DFT results

We ran r²SCAN+rVV10 on Th2N2ICl [P4mm] (face: (0 0 1)) and found that its proportion of the equilibrium crystal habit covered by {001} faces is 69 %.